Simulation summary

PET-OMat-S (machine-learned potential) gives Mg4SnSiO8 (P3m1) a unit cell volume of 163.4 Å³ and a number of atoms in the cell of 14.

r2SCAN+rVV10 predicts that C<sub>12</sub>H<sub>24</sub>CuN<sub>10</sub>O<sub>8</sub> (#2) has a unit cell volume of 482.3 Å³ and a number of atoms in the cell of 55.

PBEsol predicts that WCu (#194) has a unit cell volume (Z = 2) of 59.31 Å³.

r2SCAN+rVV10 gives Ba<sub>2</sub>InI (#63) a unit cell volume (Z = 4) of 621.8 Å³.

PBEsol predicts that PtNiAl<sub>2</sub> (#225) has a unit cell volume of 209.7 Å³ and a number of atoms in the cell of 16.

PBE gives marcasite RuP<sub>2</sub> a unit cell volume (Z = 2) of 88.78 Å³.

HISS+SOC predicts that ZrTiNi<sub>6</sub> (#65) has a unit cell volume of 191.6 Å³, a number of atoms in the cell of 16 and a volume per atom of 11.98 Å³.

r2SCAN+rVV10 gives NaRh<sub>2</sub>GaAs (#107) a unit cell volume of 174.0 Å³ and a number of atoms in the cell of 10.

r²SCAN gives ZrAuSn (#62) a unit cell volume of 249.0 Å³, a number of atoms in the cell of 12 and a volume per atom of 20.75 Å³.

HISS predicts that Ta<sub>3</sub>Pb (#123) has a unit cell volume of 75.89 Å³, a number of atoms in the cell of 4 and a volume per atom of 18.97 Å³.

PET-OMAD-S (machine-learned potential) predicts that SbAlNP (P3m1) has a unit cell volume (8 atoms) of 151.8 Å³.

r2SCAN+U gives Rb2Ba4Mn5TeO18 (R-3m) a unit cell volume (hexagonal axes) of 1202 Å³ and a number of atoms in the cell of 90.

PBE gives SrTi<sub>2</sub>HfO<sub>6</sub> (#155) a unit cell volume (hexagonal axes, Z = 3) of 358.5 Å³ and a volume per atom of 11.95 Å³.

LDA predicts that Cu<sub>2</sub>InScO<sub>4</sub> (#10) has a unit cell volume (8 atoms) of 101.7 Å³.

r2SCAN+D4 gives TeO<sub>2</sub> (#113) a unit cell volume (Z = 2) of 102.5 Å³.

r²SCAN predicts that NiAs-type TiTe has a unit cell volume (Z = 2) of 85.40 Å³.

PBEsol gives Ni3Fe2Cu3 (Cmmm) a unit cell volume (Z = 2) of 176.3 Å³.

r2SCAN+rVV10 gives FrP (#19) a unit cell volume of 580.6 Å³, a number of formula units Z of 8 and a volume per atom of 36.29 Å³.

r2SCAN+U gives Cu2MnCr3O8 (R-3m) a unit cell volume (hexagonal axes, Z = 3) of 433.0 Å³ and a volume per atom of 10.31 Å³.

AM05 gives V3Al (Pm-3n) a unit cell volume (Z = 2) of 107.3 Å³.

HISS predicts that TaPd<sub>3</sub> (#59) has a unit cell volume of 120.5 Å³ and a number of atoms in the cell of 8.

r2SCAN+rVV10 gives (C<sub>2</sub>H<sub>6</sub>)(CH<sub>4</sub>)(HCl)<sub>2</sub>(PBrF<sub>2</sub>) (#1) a unit cell volume (21 atoms) of 274.7 Å³.

PBEsol gives KVCl<sub>6</sub> (#216) a unit cell volume of 877.8 Å³ and a number of formula units Z of 4.

TM gives In4Pb (P-3m1) a unit cell volume (5 atoms) of 130.6 Å³.

rVV10 gives CaScSe<sub>2</sub> (#166) a unit cell volume (hexagonal axes) of 281.1 Å³ and a number of atoms in the cell of 12.

r²SCAN predicts that Na<sub>2</sub>RuO<sub>4</sub> (#14) has a unit cell volume (56 atoms) of 704.5 Å³.

PBEsol predicts that Sc<sub>2</sub>RuPd (#123) has a unit cell volume (Z = 1) of 66.19 Å³.

r²SCAN gives Cu<sub>2</sub>Pt<sub>3</sub> (#164) a unit cell volume of 74.60 Å³, a number of atoms in the cell of 5 and a volume per atom of 14.92 Å³.

PBE predicts that YErFeSe4 (Cmc21) has a unit cell volume of 664.2 Å³ and a number of formula units Z of 4.

r²SCAN predicts that CaAu<sub>2</sub>Ga<sub>2</sub> (#139) has a unit cell volume of 204.1 Å³, a number of atoms in the cell of 10 and a volume per atom of 20.41 Å³.

HSE06 predicts that HfNiGe2 (P21/m) has a unit cell volume of 125.4 Å³, a number of atoms in the cell of 8 and a volume per atom of 15.67 Å³.

r²SCAN gives MnP-type PtGe a unit cell volume of 131.4 Å³, a number of formula units Z of 4 and a volume per atom of 16.42 Å³.